According to PET-OMAD-S (machine-learned potential), ordered PbS0.75Se0.25 [R3m] (remark: doubtful: the cells may differ in a second way, such as a distortion that only some of them made, so their differences needn't come from the stated change) has a volume of the unit cell (hexagonal axes) of 655.4 Å³, a number of atoms in the cell of 24 and a volume per atom of 27.31 Å³.
According to BEEF-vdW, Ca2LaFe3O9 [P-3m1] has a unit cell volume of 168.6 Å³ and a number of formula units Z of 1.
According to rev-vdW-DF2, Zr4O4Te3S [Cm] has a volume of the conventional unit cell of 454.5 Å³ and a number of atoms in the cell of 24.
According to r²SCAN, Rh5Zn4In [P4/mmm] has a cell volume V (10 atoms) of 139.2 Å³ and a volume per atom of 13.92 Å³.
According to r²SCAN+D3(BJ), Ti3S2Se4 [P3m1] has a cell volume (9 atoms) of 188.1 Å³.
According to revTPSS, YAlSi [Cmcm] has a volume of the conventional unit cell (12 atoms) of 231.7 Å³.
At the revTPSS level, Au2SnSb [P4/mmm] shows a cell volume V of 90.37 Å³ and a number of formula units Z of 1.
According to PET-MAD-S 1.6 (machine-learned potential), discandium carbide (Sc2C) [Fd-3m] has a unit cell volume of 835.6 Å³ and a number of atoms in the cell of 48.
According to r²SCAN, BaSrSi4O4N4 [P1] has a unit cell volume of 374.9 Å³ and a number of formula units Z of 2.
According to BEEF-vdW, RbInS2 [C2/c] has a unit-cell volume (64 atoms) of 2027 Å³.
According to r²SCAN+U, TiNbO4 [P-1] has a cell volume V (Z = 2) of 135.5 Å³.
According to HSE06, ZnHf2O5 [Cmcm] has a volume of the conventional unit cell of 429.8 Å³, a number of formula units Z of 4 and a volume per atom of 13.43 Å³.
At the r²SCAN+D3(BJ) level, ZrSnSSe3 [Pm] shows a unit cell volume of 304.6 Å³ and a number of formula units Z of 2.
At the MEAM (force field) level, TiV [Cmmm] shows a cell volume V (Z = 2) of 62.70 Å³.
At the r²SCAN level, MgRu2Ge2 [I4/mmm] shows a volume of the unit cell of 169.4 Å³ and a number of atoms in the cell of 10.
At the SCAN+rVV10 level, HfSSe [P63mc] shows a unit-cell volume (Z = 2) of 143.6 Å³.
According to r²SCAN+U, Cu2ZnMnIn2O6 [Pm] has a volume of the unit cell of 159.6 Å³ and a number of atoms in the cell of 12.
According to PBEsol, Ti2Sn [P63/mmc] has a unit cell volume (6 atoms) of 106.2 Å³.
According to EAM (force field), W7Ag [Cmmm] has a unit cell volume of 259.2 Å³, a number of atoms in the cell of 16 and a volume per atom of 16.20 Å³.
At the r²SCAN level, SrIr2SiGe [I4mm] shows a cell volume V of 185.0 Å³, a number of formula units Z of 2 and a volume per atom of 18.50 Å³.
According to rigid-ion Morse (force field), ordered Sn0.25Ge0.25Si0.5O2 [P3] has a cell volume V of 239.0 Å³ and a number of atoms in the cell of 12.
At the r²SCAN level, La2TiO5 [Pnma] shows a unit cell volume (Z = 4) of 495.7 Å³.
According to PET-OMAD-S (machine-learned potential), Zr4CP3 [Pm-3m] has a unit cell volume (Z = 1) of 133.4 Å³.
At the PET-OMAD-S (machine-learned potential) level, ordered In0.375Al0.625As [Amm2] shows a unit-cell volume of 791.8 Å³, a number of atoms in the cell of 32 and a volume per atom of 24.74 Å³.